wollastonite-type CaGeO3
functional: G0W0 with the Bethe-Salpeter equation (from r²SCAN)
G0W0-BSE energy of the first direct exciton: 5.90 eV
theoretical excitonic binding energy entering the optical bandgap: 0.84 eV